Simulation summary

At the DFT (r2SCAN) level, Na5Nd4Cu(BO3)6 (Cm) (remark: 4f moments left out) shows a total spin moment of 0.00 μB/formula unit.
At the TPSSh level, LaGd2Al3Te6 (No. 1) (remark: another spin order may be lower) shows a total spin moment of 14.00 μB/formula unit.
At the DFT (r2SCAN) level, LiO2 (No. 71) shows a total spin moment of 0.00 μB/formula unit.
At the r²SCAN+rVV10 level, MgZn3O4 (No. 8) shows a total spin moment of 0.00 μB/formula unit.
At the DFT (r2SCAN) level, Cs3AgO2 (No. 15) shows a total spin moment of 0.00 μB/formula unit.
At the DFT (r2SCAN) level, scheelite HoCrO4 (remark: 4f moments left out; the magnetic order is undecided) shows a total spin moment of 1.00 μB/formula unit.
According to DFT (r2SCAN), Nb3As (No. 223) has a total spin moment of 0.00 μB/formula unit.
According to DFT (r2SCAN), MnV2S4 (No. 12) has a total spin moment of 1.00 μB/formula unit.
According to r²SCAN+U, AgNiCl3 (R3c) has a total spin moment of 0.00 μB/formula unit.
At the DFT (r2SCAN) level, Ti2MoCr (No. 129) (remark: the magnetic order is undecided) shows a total spin moment of 0.00 μB/formula unit.
According to DFT (r2SCAN), RhCu3 (C2/m) has a total spin moment of 0.00 μB/formula unit.
According to optB86b-vdW, CrZn8 (I4/mmm) has a total spin moment of 3.28 μB/formula unit.